We ran DFT-r2SCAN on SrAg2SnGe (Imm2) and found that its unit cell volume is 233.0 Å³, its number of atoms in the cell is 10 and its volume per atom is 23.30 Å³. When Zr4BN (Imma) is calculated with DFT-PBEsol, the volume of the unit cell (24 atoms) is 410.2 Å³. When Ti3Te4 (C2/m) is calculated with DFT-PBE, the unit cell volume (14 atoms) is 339.2 Å³ and the volume per atom is 24.23 Å³. When SnGe2SeTe2 (P3m1) is calculated with DFT-PBEsol, the unit cell volume (Z = 1) is 156.3 Å³ and the volume per atom is 26.04 Å³. When ZnBe4O5 (I-4m2) is calculated with DFT-r2SCAN, the cell volume V (20 atoms) is 153.8 Å³ and the volume per atom is 7.690 Å³. We ran DFT (LDA) on CsCl-type RbI (Pm-3m) and found that its unit cell volume is 76.89 Å³ and its number of formula units Z is 1. We ran HISS on La2Bi2In2O (I4/mmm) and found that its cell volume V (Z = 2) is 411.8 Å³ and its volume per atom is 29.41 Å³. We ran CHGNet 0.3.0 (machine-learned potential) on MgCdCu4O6 (Cm) and found that its unit cell volume is 300.4 Å³ and its number of atoms in the cell is 24. We ran DFT-PBEsol on AgScAu2Si2 (Amm2) and found that its unit-cell volume (Z = 2) is 203.4 Å³ and its volume per atom is 16.95 Å³. We ran r2SCAN+rVV10 on Nb3AsS3 (P63/m) and found that its cell volume V is 280.8 Å³, its number of formula units Z is 2 and its volume per atom is 20.06 Å³. When PaNTe (Pmmn) is calculated with r2SCAN+rVV10, the unit-cell volume is 156.9 Å³ and the number of formula units Z is 2. We ran MACE-MPA-0 (machine-learned potential) on MnCo2Ni4Pt (Fmm2) and found that its cell volume V (Z = 4) is 382.9 Å³. We ran vdW-DF-C09 on SrCa3Zn2W2O12 (P1) and found that its conventional cell volume is 236.8 Å³ and its number of formula units Z is 1. When BaAu2SnSb (I-4m2) is calculated with r2SCAN+rVV10, the cell volume (10 atoms) is 263.5 Å³. We ran r2SCAN+rVV10 on BaCu2S2 (Pnma) and found that its volume of the conventional unit cell is 379.0 Å³ and its number of formula units Z is 4. We ran DFT-PBEsol on BaAu2AgGa (I-4m2) and found that its cell volume is 230.6 Å³ and its number of atoms in the cell is 10. We ran RPBE on Ga3ScO6 (Cm) and found that its cell volume V (Z = 2) is 228.6 Å³. We ran DFT-PBE on OsPtO4 (Cmmm) and found that its unit cell volume (Z = 2) is 134.5 Å³. When Zn2GaO2N (P63mc) is calculated with DFT-HSE06, the cell volume (Z = 2) is 140.6 Å³. We ran PET-OMat-S (machine-learned potential) on Pb2Si4CGe5 (P3m1) and found that its unit cell volume is 264.9 Å³ and its number of formula units Z is 1. When CaF2 (Fm-3m) is calculated with DFT-PBE, the unit-cell volume (Z = 4) is 167.1 Å³. When CuC4N10H10Br2 (P-1) is calculated with r2SCAN+rVV10, the unit cell volume (Z = 1) is 283.8 Å³. We ran DFT-r2SCAN on FeIrAl2 (Fm-3m) and found that its cell volume V is 203.4 Å³ and its number of formula units Z is 4. When Pb2ZrO4 (I4/mmm) is calculated with DFT-HSE06, the unit cell volume is 219.2 Å³ and the number of atoms in the cell is 14.